Computed values

At the DFT (r2SCAN) level, the (10-10) Ni3Sr2 surface [#164] (3.5-Å-thick slab) shows a surface energy γ of 1.13 J m⁻². At the optPBE-vdW level, the (110) AlZn3Zr4 surface [#123] (10.8-Å-thick slab) (remark: doubtful: it includes the strain energy of another functional's geometry) shows a surface energy γ of 1.66 J m⁻². According to hybrid DFT (HSE06), the (110) CuPdZrMg surface [#216] (9.1-Å-thick slab) (remark: doubtful: it includes the strain energy of another functional's geometry) has a surface energy γ of 1.45 J m⁻². According to DFT (r2SCAN), the (10-1) TaZnO3 surface [#2] has a surface energy γ of 0.62 J m⁻². At the DFT (PBEsol) level, the (100) GaCu2AsSe4 surface [#121] (14.2-Å-thick slab) shows a surface energy γ of 0.52 J m⁻². At the DFT (r2SCAN) level, the (110) surface of Fe3Co4Si [Im-3m] shows a surface energy γ of 2.52 J m⁻². According to DFT (r2SCAN), the (111) surface of Pt7Cu [Fm-3m] has a surface energy γ of 1.72 J m⁻². According to DFT (LDA), the (111) triplatinum tetroxide surface [#223] (6.4-Å-thick slab) (remark: doubtful: it includes the strain energy of another functional's geometry) has a surface energy γ of 1.89 J m⁻². According to DFT (r2SCAN), the (110) AlMnZr surface [#63] has a surface energy γ of 1.75 J m⁻². At the r2SCAN+rVV10 level, the (31-1) surface of Tl8S3I2 [C2/m] (remark: perhaps lowered by a distortion) shows a surface energy γ of 0.23 J m⁻². According to DFT (r2SCAN), the (103) AlFe3Mn4 surface [#99] has a surface energy γ of 2.08 J m⁻². At the DFT (r2SCAN) level, the (01-14) AlGaZnAs2S surface [#156] shows a surface energy γ of 0.69 J m⁻². According to DFT (r2SCAN), the (001) surface of KY5S8 [C2/m] has a surface energy γ of 0.48 J m⁻². At the DFT (r2SCAN) level, the (-111) V16Zn6GdNaO48 surface [#1] shows a surface energy γ of 0.54 J m⁻². According to DFT (r2SCAN), the (10-14) surface of BaMg4SnBi2 [R-3m] has a surface energy γ of 0.41 J m⁻². According to r2SCAN+rVV10, the (120) surface of Mo5Cr11 [Pm] has a surface energy γ of 3.18 J m⁻². According to r2SCAN+rVV10, the (11-2) Al2Be3GeSe4 surface [#5] has a surface energy γ of 0.78 J m⁻². At the DFT (r2SCAN) level, the (131) NiHoSi2 surface [#63] (outermost layer Ni, subsurface Si) shows a surface energy γ of 1.47 J m⁻². At the r2SCAN+D3(BJ)-ATM level, the (100) PdRb2SSe surface [#36] (7.4-Å-thick slab) shows a surface energy γ of 0.74 J m⁻². According to DFT (r2SCAN), the (310) surface of TaNb2B2 [P4/mbm] has a surface energy γ of 3.51 J m⁻². According to DFT (r2SCAN), the (010) MoY2O6 surface [#15] (outermost layer 2 O, subsurface 2 O, 2 O and Y) has a surface energy γ of 1.13 J m⁻². At the r2SCAN+rVV10 level, the (011) Y2SrTe4 surface [#10] shows a surface energy γ of 0.58 J m⁻². At the DFT (r2SCAN) level, the (112) NiNdO2 surface [#123] shows a surface energy γ of 1.24 J m⁻². At the DFT (r2SCAN) level, the (110) Mg4TeSe2S surface [#31] shows a surface energy γ of 0.47 J m⁻². According to DFT (r2SCAN), the (10-4) AlMgH5 surface [#14] has a surface energy γ of 0.44 J m⁻². According to DFT (r2SCAN), the (102) AlCuAs2 surface [#113] has a surface energy γ of 0.70 J m⁻². At the r2SCAN+SOC level, the (110) AgPt surface [#129] (7.9-Å-thick slab) (remark: doubtful: it includes the strain energy of another functional's geometry) shows a surface energy γ of 1.51 J m⁻². At the DFT (r2SCAN) level, the (130) surface of Ti3PbN [Cmcm] shows a surface energy γ of 1.38 J m⁻². At the DFT (r2SCAN) level, the (100) Sn2Ni2Ce surface [#129] shows a surface energy γ of 1.15 J m⁻². At the DFT (r2SCAN) level, the (101) AlTh2H4 surface [#140] (outermost layer H, subsurface Th) shows a surface energy γ of 1.15 J m⁻². According to DFT (r2SCAN), the (001) RhCu2SiS4 surface [#121] has a surface energy γ of 0.46 J m⁻². At the r2SCAN+rVV10 level, the (10-14) Ge4SiTe5 surface [#160] shows a surface energy γ of 0.49 J m⁻².